Simulation summary

| compound | space group | method | result |
|---|---|---|---|
| Sn$_4$VS$_{10}$ | P$\bar{3}$m1 | PBEsol+DMFT | Sommerfeld parameter γ 65.84 mJ/(mol K²) |
| AuCaP | P6$_3$/mmc | DFT-PBEsol | lowest optical-branch frequency at the BZ center (negative for an imaginary mode) 58.77 cm^-1; mean linear thermal expansivity at 300 K 14.15 10⁻⁶/K; linear thermal expansion coefficient perpendicular to the c axis at 300 K 10.49 10⁻⁶/K; c-axis coefficient of thermal expansion (CTE) at 300 K 21.46 10⁻⁶/K; heat-capacity-weighted average of the mode Grüneisen parameters at 300 K 1.575; C$_P$(T = 300 K) 71.73 J/(mol K) |
| SnTi$_2$AsTe$_2$ | P$\bar{4}$m2 | PBEsol+DMFT | Sommerfeld parameter γ 8.508 mJ/(mol K²) |
| trirutile Fe$_2$LiF$_6$ | P4$_2$nm | r2SCAN+U | lattice vibrational entropy at 50 K 10.8 J/(mol K); lattice vibrational entropy at 100 K 47.7 J/(mol K); lattice vibrational entropy at 200 K 132.3 J/(mol K); lattice vibrational entropy at 298 K 201.6 J/(mol K); lattice vibrational entropy at 600 K 344.7 J/(mol K); lattice vibrational entropy at 1000 K 455.4 J/(mol K) |